Calculated properties

[DFT (r2SCAN)] YScCuIn in F4̄3m, #216: energy above the convex hull = 104 meV per atom, cohesive energy Ec = 3.97 eV per atom, DOS at EF = 0.61 per eV per atom, γ_band = 5.80 mJ/(mol K²), calculated density = 5.88 g/cc
[PBEsol+DMFT] Ni₅Ag in P4/mmm, #123, constrained to the Ni₅Cu lattice: electronic heat capacity coefficient = 92.40 mJ/(mol K²)
[DFT (r2SCAN)] BaMgPd₂Ga₂ in P3̄m1, #164: energy above the convex hull = 0.0 meV per atom, cohesive energy Ec = 3.63 eV per atom, DOS at EF = 0.51 per eV per atom, γ_band = 7.26 mJ/(mol K²), calculated density = 6.50 g/cc
[r2SCAN+U] AgCr3O9 in C2221: energy above the convex hull = 112 meV per atom, DOS at EF = 0.19 per eV per atom, γ_band = 5.9 mJ/(mol K²), calculated density = 3.44 g/cc